{"formula": "simple cubic bismuth", "xc": "TPSS", "cell volume V (1 atom) [Å³]": 34.45}
{"formula": "KFe2As2", "sg": "I4/mmm", "xc": "r2SCAN meta-GGA", "cell volume V (Z = 2) [Å³]": 216.3, "volume per atom [Å³]": 21.63}
{"formula": "Rb2ScAgF6", "sg": "R-3", "xc": "DFT (PBEsol)", "cell volume V (hexagonal axes) [Å³]": 505.8, "number of formula units Z": 3}
{"formula": "CuGePO", "sg": "R3m", "xc": "HSE06 hybrid DFT", "cell volume V (hexagonal axes, Z = 3) [Å³]": 192.2}
{"formula": "Ti3Cu2Pd", "sg": "P4/mmm", "xc": "DFT (PBEsol)", "cell volume V [Å³]": 85.05, "number of formula units Z": 1}
{"formula": "Ti2CoIn", "sg": "C2/m", "xc": "PET-OMat-S (machine-learned potential)", "cell volume V [Å³]": 270.9, "number of formula units Z": 4}
{"formula": "Sr3BiO6", "sg": "R-3", "xc": "r2SCAN meta-GGA", "cell volume V (hexagonal axes, Z = 3) [Å³]": 496.2}
{"formula": "Li4Ge4Ta3NbO20", "sg": "Pm", "xc": "SevenNet-l3i5 (machine-learned potential)", "cell volume V (32 atoms) [Å³]": 405.5}
{"formula": "GeSi4C5", "sg": "Cm", "xc": "DFT (PBEsol)", "cell volume V [Å³]": 212.9, "number of formula units Z": 2}
{"formula": "VNi", "sg": "P4/mmm", "xc": "TM", "cell volume V (2 atoms) [Å³]": 23.23}
{"formula": "Ca8Ga12O25(O2)", "sg": "R3m", "xc": "HSE06 hybrid DFT", "cell volume V (hexagonal axes) [Å³]": 2219, "number of atoms in the cell": 141}
{"formula": "Ta3BS", "sg": "Cmcm", "xc": "r²SCAN+rVV10", "cell volume V (Z = 4) [Å³]": 292.0, "volume per atom [Å³]": 14.60}
{"formula": "B2NP", "sg": "R3m", "xc": "PET-OMAD-S (machine-learned potential)", "cell volume V (hexagonal axes) [Å³]": 104.1, "number of formula units Z": 3, "volume per atom [Å³]": 8.675}
{"formula": "Ti3FeCu", "sg": "Fmmm", "xc": "DFT (PBEsol)", "cell volume V [Å³]": 583.4, "number of formula units Z": 8}
{"formula": "CaMn2Si2", "sg": "I4/mmm", "xc": "r2SCAN meta-GGA", "cell volume V [Å³]": 176.2, "number of atoms in the cell": 10}
{"formula": "rock salt manganese(II) oxide", "sg": "Fm-3m", "xc": "r²SCAN+rVV10", "cell volume V (8 atoms) [Å³]": 85.20, "volume per atom [Å³]": 10.65}
{"formula": "Ti3AlP4", "sg": "R-3m", "xc": "r²SCAN+rVV10", "cell volume V (hexagonal axes, Z = 3) [Å³]": 377.8, "volume per atom [Å³]": 15.74}
{"formula": "In2Al2AsP3", "sg": "Pc", "xc": "r2SCAN meta-GGA", "cell volume V [Å³]": 376.3, "number of atoms in the cell": 16}
{"formula": "hafnium oxide (HfO2)", "sg": "P4_2/nmc", "xc": "DFT (PBEsol)", "cell volume V [Å³]": 65.54, "number of formula units Z": 2}
{"formula": "lanthanum lutetium oxide (LaLuO3)", "sg": "P3m1", "xc": "DFT (PBEsol)", "cell volume V (15 atoms) [Å³]": 214.1}
{"formula": "CsDyO2", "sg": "P6_3/mmc", "xc": "r²SCAN+rVV10", "cell volume V [Å³]": 145.4, "number of atoms in the cell": 8}
{"formula": "SnWO5", "sg": "Pmn2_1", "xc": "DFT (PBE)", "cell volume V (Z = 2) [Å³]": 203.0, "volume per atom [Å³]": 14.50}
{"formula": "Ba3Mo2O7", "sg": "I4/mmm", "xc": "r2SCAN meta-GGA", "cell volume V [Å³]": 355.7, "number of formula units Z": 2}
{"formula": "Hf5ZrN5", "sg": "C2/m", "xc": "r2SCAN meta-GGA", "cell volume V [Å³]": 279.4, "number of formula units Z": 2, "volume per atom [Å³]": 12.70}
{"formula": "Pd2InP", "sg": "Pmn21", "xc": "PET-OMAD-S (machine-learned potential)", "cell volume V [Å³]": 131.3, "number of atoms in the cell": 8}
{"formula": "EuTiSi2O7", "sg": "Cmcm", "xc": "PBE+U", "cell volume V (Z = 4) [Å³]": 569.4}
{"formula": "CeCr(BO3)2", "sg": "R-3", "xc": "r²SCAN+U", "cell volume V (hexagonal axes, 30 atoms) [Å³]": 327.3}
{"formula": "Sr4CaO5", "sg": "C2/m", "xc": "r2SCAN meta-GGA", "cell volume V [Å³]": 329.6, "number of formula units Z": 2}
{"formula": "SrGa2HfO6", "sg": "Imm2", "xc": "DFT (PBEsol)", "cell volume V (Z = 2) [Å³]": 223.0, "volume per atom [Å³]": 11.15}
{"formula": "Sc5GeTe4", "sg": "I4/m", "xc": "PET-MAD-S 1.6 (machine-learned potential)", "cell volume V (Z = 2) [Å³]": 493.3}
{"formula": "WMn2Zn", "sg": "P4/mmm", "xc": "r²SCAN-L", "remark": "doubtful", "cell volume V [Å³]": 53.38, "number of formula units Z": 1}
{"formula": "AlGaTe3", "sg": "Cc", "xc": "HSE12s", "cell volume V [Å³]": 647.3, "number of formula units Z": 4}